Computed values

According to r2SCAN+rVV10, a-(HfO2)0.452(Ta2O5)0.13(TeO2)0.418 (remark: a learned potential made the glass) has a mean Born charge (Hf) of 5.16 e, a mean Born charge (O) of -2.35 e, a mean Born charge (Ta) of 5.98 e and a mean Born charge (Te) of 4.21 e.